DFT results

With r2SCAN, we obtain for PrAl2Si2 (P-3m1) an Eliashberg coupling constant λ of 0.30, a Σλ_ν/λ for the three lowest phonon branches (ν = 1–3) of 35 %, a superconducting critical temperature Tc in the absence of 4f moments of 0.00 K, a superconducting critical temperature Tc in anisotropic theory with 4f magnetism ignored of 0.00 K, an electronic specific heat coefficient γ including electron-phonon enhancement of 5.2 mJ/(K² mol of formula units) and a Fermi-level density of states g(EF) summed over spin of 0.34 per eV per atom.
Calculations on FrCuThS3 (Cmcm) with r2SCAN+rVV10 yield a hull distance of 0.0 meV/atom, a ρ of 6.08 g/cm³ and a formation energy E_f calculated with spin–orbit coupling (SOC) of -1.688 eV atom⁻¹.
Calculations on GaIrS3 (P2_1/m) with r2SCAN+rVV10 yield a S rms displacement from equilibrium along a, ⟨u_a²⟩^(1/2), at 298 K of 0.083 Å, a b-axis RMS displacement of S at 298 K of 0.078 Å and an rms displacement of S along c at 298 K of 0.091 Å.
Calculations on Sr2Ni3PdAs4 (P-4m2) with r2SCAN (remark: metallic, and in good metals electrons carry most of the heat) yield a Pugh's ductility index (B/G) of 2.29, a P-wave velocity VP of 4.72 km/s, a sound velocity vT (shear mode) of 2.48 km/s, an average sound speed v_avg of 2.77 km/s, a Debye temperature of 316 K and an amorphous limit of the lattice thermal conductivity of 0.79 W/mK.
Calculations on Sc4Ni2RhIn (R-3m) with r2SCAN yield an imaginary dielectric function ε2 (interband only) at 0.5 eV of 196, an imaginary dielectric function ε2 (interband only) at 0.75 eV of 59, an imaginary dielectric function ε2 (interband only) at 1 eV of 28, an imaginary dielectric function ε2 (interband only) at 1.25 eV of 16, an imaginary dielectric function ε2 (interband only) at 1.5 eV of 10 and an imaginary dielectric function ε2 (interband only) at 2 eV of 12.
With r2SCAN with spin–orbit coupling, we obtain for LaAuOSe (Cmme) an Eg (r2SCAN+SOC) of 1.05 eV.
With r2SCAN+rVV10, we obtain for Cs4Rb3KH8 (R-3m) an electron effective mass in the ab plane of 0.48 m_e and an electron effective mass me* along the c direction of 0.61 m_e.
With r2SCAN with HSE06 band edges, we obtain for the titanium monosilicide/gallium arsenide (001) contact (remark: this method failed a lab check: a barrier's change between two contacts on one III–V crystal; this method failed a lab check: a barrier's change between two nitrides or other such compounds on Si or Ge) an n-SBH of 0.62 eV and a p-SBH of 0.61 eV.
With HSE06+D3(BJ), we obtain for WTiMoS6 (P3m1) a calculated electronic band gap of 0.00 eV.
With GW (G0W0@r2SCAN), we obtain for SrCa3Hf4O12 (Pm) a calculated electronic band gap of 6.78 eV.
Calculations on Cr4SbP7 (P1) with PBEsol yield a volume per atom of 13.2 A^3/atom.
With r2SCAN shifted to the HSE06 gap, we obtain for PdTcF6 (R-3) a direct absorption onset at α = 1 μm⁻¹ of 3.42 eV, a calculated excess of the optical onset over the energy gap of 0.04 eV, a direct absorption onset at α = 10 μm⁻¹ of 3.56 eV, an α_direct at λ = 589 nm of 0.00 per μm and an ideal PCE at 0.5 μm absorber thickness (direct transitions only) of 1.6 %.
With r2SCAN, we obtain for Rb2Fe2US4 (C2/m) a Fermi-level density of states g(EF) in the presence of SOC of 0.25 per eV per atom.
With PBEsol, we obtain for TiNbCu (P4/nmm) a calculated electronic band gap of 0.00 eV.
With r2SCAN with spin–orbit coupling, we obtain for electrons in CsCeCuS3 (Cmcm) (remark: The undoped crystal's own electrons and holes change the coefficient by 10 μV/K or more up to 10¹⁹ per cm³ at 600 K and up to 10²⁰ at 900 K, and the second set's often at heavier doping and lower temperature too. Those values, of which some even have their sign reversed, hang on the gap, and on giving electrons and holes the same relaxation time. r2SCAN usually makes a gap too narrow; The electrons are so heavy that they may hop rather than move in bands, which the calculation assumes) a maximum S²σ/τ at 300 K of 3.5 ×10¹⁰ W/(m K² s) and a maximum S²σ/τ at 600 K of 4.0 ×10¹⁰ W/(m K² s).
Calculations on LaScTe3 (Pnma) with r2SCAN+rVV10 yield a number of electrons in occupied 5d states per La atom of 1.8, a number of electrons in occupied 4f states per La atom of 0.2, an occupied La 4f band centre relative to the VBM of -1.89 eV, a number of electrons in occupied 3d states per Sc atom of 1.7, an occupied Sc 3d band centre relative to the VBM of -2.67 eV and a number of electrons in occupied 5s states per Te atom of 1.7.
With r2SCAN, we obtain for Na2LaNpS4 (P2/m) a hull distance of 1 meV/atom, a cohesive energy (E_coh) of 4.81 eV atom⁻¹, a ρ of 4.59 g/cm³ and a formation energy E_f calculated with spin–orbit coupling (SOC) of -2.004 eV atom⁻¹.
Calculations on V12PtSi3 (Pmmm) with r2SCAN yield a L* (CIELAB colour) of 83, a color coordinate a* of 0.00, a b* value of 3 and a C* (CIELAB color) of 3.
Calculations on CeSn3 (Pm-3m) with r2SCAN yield a saturation magnetic polarisation Js of 0.11 T and a spin polarization at the Fermi level of 10 %.
Calculations on Sc3AsSe2 (C2/m) with r2SCAN yield an optical reflectivity R at 450 nm of 26 %, an optical reflectivity R at 550 nm of 18 %, an optical reflectivity R at 633 nm of 14 % and an optical reflectivity R at 650 nm of 14 %.
Calculations on WPt4S7Se3 (P3m1) with rev-vdW-DF2 yield a formation enthalpy of -0.42 eV atom⁻¹.
With r2SCAN, we obtain for Hf2ZrNi4As4 (Pm) a formation enthalpy of -0.81 eV atom⁻¹.
With r2SCAN, we obtain for AuGaCr4S8 (F-43m) a number of electrons in occupied 5d states per Au atom of 9.5, an occupied Au 5d band centre relative to the VBM of -3.34 eV, a number of electrons in occupied 4s states per Ga atom of 1.0, an occupied Ga 4s band centre relative to the VBM of -8.28 eV, a number of electrons in occupied 4p states per Ga atom of 1.6 and a number of electrons in occupied 3d states per Cr atom of 4.7.
Calculations on a dilute Zn solute in rock-salt TiN (Fm-3m) with r2SCAN (remark: it replaces Ti) yield an E_sol at the solubility limit of 1.08 eV and a solute-induced volume change of 0.8 Å³ per solute atom.